Simulation summary

crystal; symmetry; case; theory; remark; result
Ir₂Ca₈Sr; C2/m, monoclinic; -; DFT (r2SCAN); -; "partial DOS of Sr 4d states at EF per eV and Sr atom 1.08; partial DOS of Ca 3d states at EF per eV and Ca atom 0.44; partial DOS of Ir 5d states at EF per eV and Ir atom 0.21"
AlCaAsO; P6₃mc, hexagonal; -; r2SCAN+D3(BJ)-ATM; -; electron band mass 0.32 m₀
Mg₆La₅Ca; Cmmm, orthorhombic; -; DFT (r2SCAN); -; calculated band-gap energy 0.00 eV
(112̄0) CuYP surface; P6̄m2, hexagonal; 7.8-Å-thick slab; DFT (PBEsol); -; surface energy γ 1.69 J/m2
Zn₂YGe; Amm2, orthorhombic; -; DFT (r2SCAN); -; D(E) averaged from about 0.2 eV below to about 0.2 eV above EF 0.327 states/eV per atom
Pd₄Sc₃Si₄; Immm, orthorhombic; -; DFT (r2SCAN); -; "intraband plasma frequency 2.94 eV; root mean square (RMS) electron velocity on the Fermi surface 3.36 ×10⁵ m/s; ρ0 × λ 21.8 ×10⁻¹⁶ Ω m²; min. plasma freq. 2.27 eV; maximum Drude plasma frequency 3.43 eV; ρλ product along the best axis 17.8 ×10⁻¹⁶ Ω m²"
Al₂La₂GeS₈; Cmc2₁, orthorhombic; at T = 300 K; DFT (r2SCAN); -; "third-order anharmonic force in classically sampled thermal configurations as a percent of the harmonic force 17; four-phonon scattering as a percentage of all scattering of heat-carrying phonons 5; tunnelling contribution as a percentage of thermal conductivity 10"
MgScNO; Pbcm; -; mBJ; -; electron band mass 0.84 m₀
Mg2GaCrN4; Pmn21; -; hybrid DFT (HSE06); -; highest Cr on-site moment magnitude within atom-centered spheres 0.88 Bohr magnetons
(332) Co₂B surface; I4/mcm, tetragonal; -; DFT (r2SCAN); -; work function φ 4.90 eV
Er-124 (Cu₄ErBa₂O₈); -; (110) surface plane, outermost layer CuO, subsurface O; DFT (r2SCAN); 4f moments left out; magnetic moment within the atomic spheres of the uppermost Cu atoms 0.49 Bohr magnetons
RhIn₂K₃O₆; C2/m, monoclinic; -; DFT (r2SCAN); -; "E_hull 13 meV atom⁻¹; cohesive energy 4.11 eV atom⁻¹; theoretical density 5.46 g/cm3"